AlBi2S2Cl5 in P-1 was studied in DFT-PBE, where its calculated least direct gap equals 1.52 eV.